- Sr2TiO4 (001) deposited on AgScSe2 (10-12): r²SCAN+rVV10 ideal work of separation (W_sep) 1.11 J m⁻², closest atomic contact across the interface 1.96 Å, interface dipole potential -3.58 eV
- Chevrel-phase YMo6Se8, neutral yttrium interstitial, 30 atoms per supercell: r²SCAN maximum host-atom displacement 0.565 Å
- LiLaSe2 (R-3m): PBEsol+D3 min. optical phonon freq. at Γ (imag. as negative) 132.1 cm-1
- Ca2Ir4InGe3 (P-4m2): HSE incompressibility 143 GPa